Simulation summary

We ran r²SCAN on Tl4SiS4 (space group Cc, monoclinic) and found that its bulk modulus is 17 GPa.

When K2CoV2O7 (potassium cobalt vanadium oxide) (space group P-42_1m, tetragonal) is calculated with r2SCAN+U, the bulk modulus is 42 GPa.

When ZrPN3 (space group C2/c, monoclinic) is calculated with r²SCAN, the bulk modulus is 201 GPa.

When intermetallic Ag2Au7In2 (space group Immm, orthorhombic) is calculated with r²SCAN, the bulk modulus is 117 GPa.

We ran r²SCAN on ScFeGe2 (space group Pbam) and found that its bulk modulus is 106 GPa.

When Ba4TiAs4 (barium titanium arsenide) (space group P-43n, cubic) is calculated with r2SCAN+rVV10, the bulk modulus is 42 GPa.

When Na6O2ClBr (space group Cmmm, orthorhombic) is calculated with MACE-MPA-0 (machine-learned potential), the bulk modulus is 26 GPa.

We ran GGA-PBEsol on TaMoN (tantalum molybdenum nitride) (space group P4/nmm, tetragonal) and found that its bulk modulus is 329 GPa.